{"compound": "RbHSeO₄", "space_group": "P1", "method": "r2SCAN", "effective e33 along the optimum direction [C m⁻²]": 0.19, "maximum longitudinal piezoelectric coefficient d33* [pC/N]": 7.7, "largest shear piezoelectric strain coefficient [pC/N]": 14.0, "absolute value of the hydrostatic piezoelectric modulus dh [pC/N]": 4.2, "largest longitudinal piezoelectric voltage constant [mV m/N]": 137, "largest squared electromechanical coupling coefficient for thickness vibration [%]": 1.8}
{"compound": "Ca2GeSiN4", "space_group": "I-4", "method": "r2SCAN", "effective e33 along the optimum direction [C m⁻²]": 1.59, "maximum longitudinal piezoelectric coefficient d33* [pC/N]": 18.8, "largest shear piezoelectric strain coefficient [pC/N]": 87.3, "absolute value of the hydrostatic piezoelectric modulus dh [pC/N]": 0.0, "largest longitudinal piezoelectric voltage constant [mV m/N]": 103, "largest squared electromechanical coupling coefficient for thickness vibration [%]": 7.4}
{"compound": "SrLaAlO4", "space_group": "I4mm", "method": "r2SCAN", "effective e33 along the optimum direction [C m⁻²]": 1.51, "maximum longitudinal piezoelectric coefficient d33* [pC/N]": 8.8, "largest shear piezoelectric strain coefficient [pC/N]": 10.1, "absolute value of the hydrostatic piezoelectric modulus dh [pC/N]": 2.3, "largest longitudinal piezoelectric voltage constant [mV m/N]": 50.3, "largest squared electromechanical coupling coefficient for thickness vibration [%]": 5.2}
{"compound": "CuLaO₃", "space_group": "Ama2", "method": "r2SCAN", "effective e33 along the optimum direction [C m⁻²]": 0.36, "maximum longitudinal piezoelectric coefficient d33* [pC/N]": 3.0, "largest shear piezoelectric strain coefficient [pC/N]": 7.0, "absolute value of the hydrostatic piezoelectric modulus dh [pC/N]": 2.3, "largest longitudinal piezoelectric voltage constant [mV m/N]": 23.3, "largest squared electromechanical coupling coefficient for thickness vibration [%]": 0.6}